First-principles data

Within r2SCAN+rVV10, C18H20N8NiO2 in P-1, #2 is found to have a mean electron mass of 4.90 electron masses.
silicon tetrachloride in I-43m, #217 (under an applied pressure of 0.5 GPa) was studied in rVV10, where its mean electron mass equals 0.71 electron masses.
Al3AsBP3 in Pmm2, #25 was studied in r2SCAN meta-GGA, where its mean electron mass equals 0.38 electron masses.
Within r2SCAN+rVV10, Tl2Y2Te3Se in P3m1 is found to have a mean electron mass of 0.64 electron masses.
C11H6ClO3P in P-1 was studied in r2SCAN+rVV10, where its mean electron mass equals 7.60 electron masses.
Within r2SCAN+U, BiFeO4 in Cmmm, #65 is found to have a mean electron mass of 0.30 electron masses.
Within r2SCAN meta-GGA, tialite (aluminum titanate) is found to have a mean electron mass of 2.90 electron masses.
CrBr2 in C2/m was studied in r2SCAN+U+rVV10, where its mean electron mass equals 6.90 electron masses.
C14H9I in Pnma, #62 was studied in r2SCAN+D4+SOC, where its mean electron mass equals 2.11 electron masses.
Within DFT-LDA, CdGaNO in Pca2_1, #29 is found to have a mean electron mass of 0.11 electron masses.
PbO in P4/nmm was studied in revTPSS, where its mean electron mass equals 0.26 electron masses.
Within AM05, BaO3Pd in P6_3mc, #186 (lattice fixed to that of CaPdO3) is found to have a mean electron mass of 1.09 electron masses.
Within r2SCAN+rVV10, ReCO4N3H6 in P-1, #2 is found to have a mean electron mass of 8.90 electron masses.
rhodium sulfate in R-3, #148 was studied in r2SCAN meta-GGA, where its mean electron mass equals 5.80 electron masses.
Within r2SCAN+U+rVV10, Br8KTi2 in P-1, #2 is found to have a mean electron mass of 12.00 electron masses.
Cu3P11 in Cm, #8 was studied in r2SCAN meta-GGA, where its mean electron mass equals 0.64 electron masses.